* monoclinic potassium radium americium oxide (K3Ra2AmO6) in C2/m, #12: r²SCAN magnetic moment on the americium atom 4.10 Bohr magnetons